Calculated properties

Within r²SCAN+rVV10, Bi2 Se9 Sn6 (Cmcm) is found to have a Bi 6s PDOS per atom integrated over occupied states of 2.0, a centre of gravity of the occupied Bi 6s states with respect to the top of the valence band of -11.06 eV, a Bi 6p PDOS per atom integrated over occupied states of 2.4, a Sn 5s PDOS per atom integrated over occupied states of 1.9, a centre of gravity of the occupied Sn 5s states with respect to the top of the valence band of -6.16 eV and a Sn 5p PDOS per atom integrated over occupied states of 1.7. Within r2SCAN, Ca2 P2 Pt5 (P4/mmm) is found to have a Pt 5d PDOS per atom integrated over occupied states of 9.1, an EF-referenced center of mass of the occupied Pt 5d partial DOS of -3.58 eV, a P 3p PDOS per atom integrated over occupied states of 3.7 and an EF-referenced center of mass of the occupied P 3p partial DOS of -5.58 eV.